DFT results

Formula & Space group & Functional & Energy of formation [eV per atom] \\
\hline
InCdBr$_3$ & Pnma & DFT-LDA & -1.1 \\